Calculated properties

NpI3 (space group P63/m) / AM05+U (remark: another spin order may be lower) / magnetic moment: 4.0 μB/formula unit
PrZnSbO (space group P4/nmm) / MS1 (remark: other calculations of this phase find no net moment) / magnetic moment: 2.05 μB per formula unit
Dy2Au2In (space group P4/mbm, No. 127) / r²SCAN (remark: 4f moments left out) / magnetic moment per formula unit: 0.00 μB
VNiSn (space group F-43m) / r²SCAN / magnetic moment per formula unit: 0.00 μB
PrMnNi4 (space group Cmmm) / r²SCAN (remark: 4f moments left out) / total magnetic moment per formula unit: 4.89 μB
HgZn2 (space group P6/mmm, No. 191) / r2SCAN+rVV10 / magnetic moment: 0.00 μB/formula unit
2H-NbSe2 / r²SCAN (remark: the magnetic order is undecided) / net moment per formula unit: 0.91 μB
TmMg2 (space group I4/mmm, No. 139) / r²SCAN (remark: 4f moments left out) / total magnetization: 0.16 μB per formula unit